Calculated properties

1. HfZrO4 (P-4m2), neutral Hf vacancy, Hf-rich: r²SCAN energy of formation with atoms fixed at their unrelaxed positions 18.39 eV, ΔM_net 2 Bohr magnetons
2. ScCuGe (P-62m), neutral missing Cu atom (v_Cu), Cu-rich: r²SCAN energy of formation with atoms fixed at their unrelaxed positions 1.27 eV, ΔM_net 0.0 Bohr magnetons